Formula, Space group, Functional, Remark, Result
SrNi2Pt, R-3m, DFT (r2SCAN), "metallic, and in good metals electrons carry most of the heat", bulk over shear modulus 2.54; longitudinal sound speed 4.06 km/s; transverse sound speed 2.06 km/s; mean sound speed 2.31 km/s; Debye temperature 256 K; minimum lattice thermal conductivity 0.63 W/(m K)
Ta2MoLi, "P4/mmm, #123", DFT-PBEsol, without LO-TO splitting, top optical phonon 488 cm-1